Calculated properties

Formula; Symmetry; System; Method; Remark; net magnetic moment μ [μB per atom]
titanium manganese boride (TiMnB4); P6/mmm; -; r2SCAN; -; 0.00
cesium plutonium chloride (Cs3Pu2Cl9); R-3c; -; r²SCAN+U; -; 0.71
iron orthotantalate; Pnc2; -; r²SCAN+U; -; 0.00
TaCo2B; P21/c; -; r2SCAN; -; 0.00
CsVI3; P63/mmc; -; r²SCAN+U+rVV10; -; 0.00
intermetallic Sc2IrCo; Fm-3m; -; r2SCAN; -; 0.11
Mn2Co4SiGe; P4/mmm; +2% biaxial strain in the (001) plane; r2SCAN; -; 1.25
yttrium manganese germanide (YMnGe2); Cmcm; -; r2SCAN; not the ground state; 0.82
intermetallic Sc12Ni6In; Im-3; -; r2SCAN; -; 0.12
iron(II) diphosphate; P2_1/c; -; AM05; -; 0.73
intermetallic MnCoRhAl; F-43m; -; r2SCAN; -; 0.00
FeCoSe; P-3m1; -; rev-vdW-DF2; -; 1.10